crystal & space group & method & elastic constant C$_{11}$ [GPa] & elastic constant C$_{12}$ [GPa] & elastic constant C$_{13}$ [GPa] & elastic constant C$_{33}$ [GPa] & elastic constant C$_{44}$ [GPa] & elastic constant C$_{66}$ [GPa] \\
\hline
tetragonal Zr$_3$RuZn$_2$ & No. 123 & r²SCAN & 212 & 101 & 107 & 170 & 63.8 & 78.2 \\